Calculated properties

TiNiCuIn [F-43m] by GGA-PBEsol => volume 14 Å³/atom
A15 IrMo3 by r²SCAN => volume 15 Å³/atom